Computed values

With r2SCAN+rVV10 with HSE06 band edges, we obtain for F-43m CdSe(110) on I41/amd Mg2NF(001) a valence band step from the substrate to the film of 0.207 eV and a conduction band step from the substrate to the film of -2.08 eV.
With HSE, we obtain for orthorhombic Mo2CaO4 (Pnma) a calculated energy band gap of 2.8 eV.
Calculations on V5Si3 (I4/mcm) with r²SCAN yield a maximum ρλ over the transport axes of 26.8 ×10⁻¹⁶ Ω m².
Calculations on rhombohedral SnZrMg2O6 (R3) with r²SCAN yield a single-crystal elastic constant C15 of -3.9 GPa.
Calculations on orthorhombic In7Co2Zr3 (Cmmm) with r²SCAN yield a Co–In nearest-neighbor distance of 2.59 Å, a Zr–Co nearest-neighbor distance of 2.67 Å and a Zr–In nearest-neighbor distance of 3.02 Å.
With r²SCAN, we obtain for monoclinic Co2FeTi8 (C2/m) an imaginary dielectric function ε2 (interband only) at 0.5 eV of 57, an imaginary dielectric function ε2 (interband only) at 0.75 eV of 38, an imaginary dielectric function ε2 (interband only) at 1 eV of 38, an imaginary dielectric function ε2 (interband only) at 1.25 eV of 36, an imaginary dielectric function ε2 (interband only) at 1.5 eV of 33 and an imaginary dielectric function ε2 (interband only) at 2 eV of 28.
With r²SCAN, we obtain for tetragonal AlAgRb2H6 (I4/mmm) an energy above the convex hull of 67 meV atom⁻¹, a cohesive energy (E_coh) of 2.38 eV per atom and a theoretical density of 3.65 g/cm3.
With r²SCAN, we obtain for MnCo5Al4 (P4/mmm) (remark: the magnetic order is undecided) a max. atomic moment of 3.17 μ_B, a magnetisation μ0M of 0.49 T, an absolute spin polarisation at the Fermi level of 40 % and an energy by which FM order is favored over the best competing order of 0.0 meV per magnetic atom.
With HSE06+D3(BJ), we obtain for monoclinic C5H4Cl2OS2 (C2/c) a calculated lowest direct bandgap of 4.133 eV, a hole effective mass (harmonic mean over directions) of 1.579 mₑ, a VRH shear modulus G of 6.54 GPa, an isotropic Young's modulus in the Voigt–Reuss–Hill (VRH) scheme of 16.36 GPa and a ν (Hill average) of 0.250.
With r2SCAN+rVV10, we obtain for triclinic GaAgIBr3 (P1) a DOS-weighted average of E − E_VBM over occupied I 5p states of -1.49 eV, a number of electrons in occupied 4p states per Br atom of 5.3 and a DOS-weighted average of E − E_VBM over occupied Br 4p states of -2.15 eV.
With MACE-MPA-0 (machine-learned potential), we obtain for tetragonal RhIrLaAs2 (P4/nmm) (remark: without LO-TO splitting) a highest-frequency Γ mode without LO–TO splitting of 193 cm-1.
With HSE06+D3, we obtain for monoclinic Zn3Cs4As2S2 (C2/m) a calculated direct band gap of 2.40 eV, a calculated band gap with SOC of 2.27 eV, a theoretical density of 4.96 g/cm3 and a formation energy with respect to competing phases of 18 meV atom⁻¹.
With r²SCAN, we obtain for monoclinic NiZr4Si4 (C2/m) a single-crystal elastic constant C44 of 131 GPa, a single-crystal elastic constant C55 of 96.2 GPa, a single-crystal elastic constant C66 of 99.6 GPa, a single-crystal elastic constant C15 of -5.1 GPa, a single-crystal elastic constant C25 of -1.2 GPa and a single-crystal elastic constant C35 of 13.6 GPa.
Calculations on orthorhombic Sc3TeSe2 (Immm) with r²SCAN yield a Fermi-level density of states g(EF) in the presence of SOC of 0.64 per eV per atom.
With r2SCAN shifted to the HSE06 gap, we obtain for Sr2CuZn2P3 (P63/mmc) a calculated excess of the optical onset over the energy gap of 1.51 eV, a direct optical absorption onset E_onset at 10 μm⁻¹ of 2.63 eV, a 589 nm absorption coefficient due to k-conserving transitions of 0.44 per μm and an ideal solar cell efficiency for a 0.5 μm thick absorber with direct absorption only of 6.7 %.
With r2SCAN+rVV10 shifted to the HSE06 gap, we obtain for monoclinic ZrGa2Cl6 (P21/c) a n (E ∥ b, λ = 589 nm) of 2.13, a refractive index at 589 nm nearly normal to the ab plane of 2.15 and a n(589 nm) at 6° from the a axis of 2.19.
Calculations on Al on Ca's site in Ca2Al2O5 (Ima2) with DD-RSH-CAM yield a charge-state transition level (-/+) referenced to the VBM of 5.94 eV and a charge-state transition level (-/+) under the CBM of 1.20 eV.
With r²SCAN, we obtain for Si clathrate IV (T/K = 600) a frequency below which phonons contribute 50% of κL in 100 nm grains of 102 cm-1 and a frequency below which phonons contribute 90% of κL in 100 nm grains of 223 cm-1.
With r²SCAN, we obtain for rhombohedral Ga4HgAs4S (R3m) (T/K = 300) a frequency ω at which the normalized cumulative κL reaches 50% of 78 cm-1 and a frequency ω at which the normalized cumulative κL reaches 90% of 137 cm-1.
With SCAN+rVV10, we obtain for orthorhombic Cu2GeSeTe2 (Imm2) a mean density of states in a window of roughly ±0.2 eV centred on EF of 0.225 states/eV per atom.
With r²SCAN, we obtain for perovskite RhNdO3 (Pnma) a phonon contribution to the Helmholtz free energy (T = 50 K) of 62 meV atom⁻¹, a phonon contribution to the Helmholtz free energy (T = 100 K) of 60 meV atom⁻¹, a phonon contribution to the Helmholtz free energy (T = 200 K) of 50 meV atom⁻¹, a phonon contribution to the Helmholtz free energy (T = 298 K) of 33 meV atom⁻¹, a phonon contribution to the Helmholtz free energy (T = 600 K) of -57 meV atom⁻¹ and a phonon contribution to the Helmholtz free energy (T = 1000 K) of -233 meV atom⁻¹.
With r²SCAN, we obtain for La2WO6 (C2/c) a W–O nearest-neighbor distance of 1.80 Å and a La–O nearest-neighbor distance of 2.32 Å.
Calculations on trigonal HfTh2Se6 (P-31m) with G₀W₀@r2SCAN (with r2SCAN's spin-orbit coupling added) yield a smallest direct bandgap in single-shot GW (G₀W₀) with spin–orbit effects of 2.88 eV and a calculated difference between the direct and fundamental band gaps (G0W0+SOC) of 0.29 eV.
Calculations on BaSnTeO6 (P-6c2) with GGA-PBEsol yield a volume of 16 Å3/atom.